DFT results

Compound, Symmetry, Theory, Refractive index n (λ → ∞), Clamped-ion dielectric permittivity ε(∞), Index of refraction n for 589 nm light, Long-wavelength birefringence, Δn at 589 nm, Direct-transition absorption onset at α = 1 × 10⁴ cm⁻¹ [eV]
In2Te3, C2/m, r²SCAN+rVV10 shifted to the HSE06 gap, 3.10, 9.62, 3.90, 0.373, 0.857, 1.51